{"compound": "Pd7Ag3", "space_group": "C2/m", "method": "r²SCAN", "magnetic moment [μB per formula unit]": 0.87}